First-principles data

Hg2In2PaI6 (space group C2/m)
functional: r2SCAN+rVV10
electron effective mass m*: 19.00 m₀

Ga4AlAs3Sb2 (space group Imm2), at 2 GPa
functional: DFT-r2SCAN
calculated band gap E<sub>g</sub>: 0.8 eV

CsMnPuS3 (space group Cmcm)
functional: r2SCAN+rVV10
Mn-site μ<sub>spin</sub> magnitude (incl. SOC): 4.03 Bohr magnetons
Pu-site μ<sub>spin</sub> magnitude (incl. SOC): 4.43 Bohr magnetons
net μ<sub>spin</sub> (SOC): 0.14 μB per formula unit

NbAu<sub>2</sub>Zn<sub>3</sub> (space group P4/mmm)
functional: DFT-r2SCAN
elastic modulus c<sub>11</sub>: 204 GPa
elastic modulus c<sub>12</sub>: 99.0 GPa
elastic modulus c<sub>13</sub>: 135 GPa
elastic modulus c<sub>33</sub>: 145 GPa
elastic modulus c<sub>44</sub>: 63.8 GPa
elastic modulus c<sub>66</sub>: 26.9 GPa

sodium bis(oxalato)borate(101) surface (space group Cmcm), 2 O termination above 2 O and 2 C, from the bulk band edges
functional: DFT-HSE06
surface electron affinity χ: 3.6 eV

ScFe<sub>4</sub>Ga<sub>4</sub>Al<sub>4</sub> (space group I4/mmm)
functional: DFT-r2SCAN
J<sub>s</sub>: 0.46 T
spin polarization at E<sub>F</sub>: -31 %

HfWSi (space group Ima2)
functional: revTPSS
formation energy per atom: -0.5 eV atom⁻¹

KNa<sub>2</sub>PuCl<sub>6</sub> (space group R3)
functional: r2SCAN+rVV10
calculated E<sub>g</sub>^dir: 1.14 eV
calculated fundamental gap including spin–orbit effects: 0.98 eV

Na4FeU3N8 (space group C2/m)
functional: r2SCAN shifted to the HSE06 gap
refractive index (589 nm, nearly ⊥ ab plane): 2.25
n (E ∥ b, λ = 589 nm): 3.02
refractive index at 589 nm for light polarized at 3° to a: 3.45

Tl2Se (space group R-3m)
functional: r2SCAN+rVV10
calculated band gap E<sub>g</sub>: 0.0 eV

TiNiRhSn (space group F-43m)
functional: DFT-r2SCAN
reflectance at 450 nm: 49 %
reflectance at 550 nm: 48 %
reflectance at 633 nm: 49 %
reflectance at 650 nm: 48 %

sodium aluminum tungstate (space group C2/c)
functional: DFT-r2SCAN
Al quadrupolar coupling constant C<sub>Q</sub> (absolute value): 2.14 MHz
Al NQR frequency ν<sub>NQR</sub> (highest line): 0.628 MHz
principal component of the electric field gradient at the tungsten site: 13.2 ×10²¹ V/m²
electric field gradient asymmetry η at the tungsten nucleus: 0.35

CaMgZn<sub>2</sub>Al (space group I-4m2)
functional: DFT-r2SCAN
D(E<sub>F</sub>): 0.46 per eV per atom

ordered Ga<sub>0.375</sub>Al<sub>0.625</sub>Sb (space group R3m)
functional: DFT-PBEsol
transverse wave speed c<sub>T</sub> in a polycrystalline solid: 2.511 km s⁻¹
Debye characteristic temperature from elastic data: 270.8 K

gamma-manganese tetraphosphide
functional: r2SCAN + SOC
remark: The undoped crystal's own electrons and holes change the coefficient by 10 μV/K or more up to 10¹⁸ per cm³ at 600 K and up to 10¹⁹ at 900 K, and the second set's often at heavier doping and lower temperature too. Those values hang on the gap, and on giving electrons and holes the same relaxation time. r2SCAN usually makes a gap too narrow. HSE06 gives these bands a gap of 1.70 eV
undoped thermopower S at 600 K with relaxation time inversely proportional to the DOS: 557 uV/K
undoped thermopower S at 900 K with relaxation time inversely proportional to the DOS: 348 uV/K

hafnon (hafnium silicate)
functional: G0W0+BSE
binding energy E<sub>b</sub> of the lowest-energy direct exciton: 0.991 eV
E<sub>X</sub> (lowest bright state): 7.736 eV
index of refraction at 589 nm (excitons included): 1.894

BaC4O4 (space group I4/mcm)
functional: DFT-r2SCAN
mean atoms-in-molecules (AIM) charge on Ba: 1.72 e
mean atoms-in-molecules (AIM) charge on C: 0.88 e
mean atoms-in-molecules (AIM) charge on O: -1.31 e

Pnma PtSi(011) on P42/mnm CrO2(100)
functional: r2SCAN+rVV10
work of separation: 2.22 J/m^2
shortest interfacial contact distance: 1.62 Å
contact potential: -1.49 eV

HfSeH2 (space group R3m), -2.25% biaxial strain in the (0001) plane, other dimensions held
functional: DFT-PBEsol
lowest q = 0 optical phonon frequency ν<sub>opt</sub> (minus sign if imaginary): 177.9 cm-1

Cu<sub>2</sub>ZnSiSe<sub>3</sub>S(110) surface (space group Cm), half a layer of Se termination above Cu, from the bulk band edges
functional: DFT-r2SCAN
surface electron affinity χ: 4.5 eV

Zr4NbRh3 (space group P4/mmm)
functional: DFT-r2SCAN
mean atoms-in-molecules (AIM) charge on Zr: 1.35 e
mean atoms-in-molecules (AIM) charge on Nb: -0.66 e
mean atoms-in-molecules (AIM) charge on Rh: -1.58 e

Ca6ZrS8 (space group Fm-3m), electrons
functional: HSE06 + SOC
maximum PF/τ at 300 K: 12 ×10¹⁰ W/(m K² s)
maximum PF/τ at 600 K: 32 ×10¹⁰ W/(m K² s)
maximum PF/τ at 900 K: 47 ×10¹⁰ W/(m K² s)

YPdGe (space group Imm2)
functional: DFT-r2SCAN
shear modulus of elasticity: 51.5 GPa
modulus of elasticity in tension: 133 GPa
Poisson's ratio: 0.29
crystallographic density D<sub>x</sub>: 7.63 g/cm³
bulk modulus (K): 106 GPa
A^U: 0.22

Sr<sub>2</sub>AsI (space group R-3m), -1.5% [1-100] uniaxial strain
functional: DFT-PBEsol
lowest q = 0 optical phonon frequency ν<sub>opt</sub> (minus sign if imaginary): 58.46 cm-1